Q: What does r2SCAN with HSE06 band edges give for the HfSi2/CdS(10-10) contact (remark: this method failed a lab check: a barrier's change between two contacts on one III–V crystal; this method failed a lab check: a barrier's change between two nitrides or other such compounds on Si or Ge)?
A: The Schottky barrier to the conduction band is 0.12 eV and the Schottky barrier to the valence band is 2.04 eV.

Q: What does r2SCAN with HSE06 band edges give for the GdB2/Si(001) contact (remark: this method failed its lab check; 4f levels left out)?
A: The Schottky barrier to the conduction band is 0.33 eV and the Schottky barrier to the valence band is 0.79 eV.

Task: estimate the r2SCAN+rVV10 with HSE06 band edges result for a TaB2(10-11) contact on CaF2(110) (remark: this method failed a lab check: a barrier's change between two metals on one substrate).
Answer: Schottky barrier to the conduction band 3.03 eV and Schottky barrier to the valence band 6.46 eV

Task: estimate the r2SCAN with HSE06 band edges result for MoSi2 on Si(001), with segregated In (remark: this method failed its lab check).
Answer: Schottky barrier to the conduction band 0.71 eV and Schottky barrier to the valence band 0.41 eV

Q: What does r2SCAN+rVV10 with HSE06 band edges give for an AuSn(10-10) contact on ZnAl2O4(100) (remark: this method failed a lab check: a barrier's change between two metals on one substrate)?
A: The Schottky barrier to the conduction band is 2.21 eV and the Schottky barrier to the valence band is 3.83 eV.

Q: What does r2SCAN with hybrid band edges give for amorphous ScO0.91N0.39 on top of Ge (remark: a learned potential made the glass; this method failed its lab check)?
A: The electron tunneling barrier is 1.969 eV and the hole tunneling barrier is 1.381 eV.

Task: estimate the r2SCAN+rVV10 with HSE06 band edges result for R-3 Pd20Te7(11-20) on P-3m1 La2O3(0001) (remark: this method failed a lab check: a barrier's change between two metals on one substrate).
Answer: Schottky barrier to the conduction band 2.70 eV and Schottky barrier to the valence band 2.57 eV

Q: What does r2SCAN+rVV10 with HSE06 band edges give for a Cu3Sn(021) contact on Sb2Se3(100) (remark: this method failed a lab check: a barrier's change between two metals on one substrate)?
A: The Schottky barrier to the conduction band is 0.50 eV and the Schottky barrier to the valence band is 0.84 eV.

Task: estimate the r2SCAN+rVV10 with HSE06 band edges result for KCl(110) with a Sb(0001) overlayer.
Answer: Schottky barrier to the conduction band 3.64 eV

Task: estimate the r2SCAN+rVV10 with HSE06 band edges result for 1L PdSe2 on a ZrSiTe electrode (remark: this method failed a lab check: a barrier's change between two contacts, against spectra).
Answer: Schottky barrier to the conduction band 1.22 eV and Schottky barrier to the valence band 1.02 eV

Q: What does r2SCAN+rVV10 with HSE06 band edges give for a Pb(111) contact on YOF(0001) (remark: this method failed a lab check: a barrier's change between two metals on one substrate)?
A: The Schottky barrier to the conduction band is 2.80 eV and the Schottky barrier to the valence band is 3.86 eV.

Task: estimate the r2SCAN+rVV10 with HSE06 band edges result for monolayer WSe2 on V(110) (remark: this method failed a lab check: a barrier's change between two contacts, against spectra).
Answer: Schottky barrier to the conduction band 0.827 eV and Schottky barrier to the valence band 0.922 eV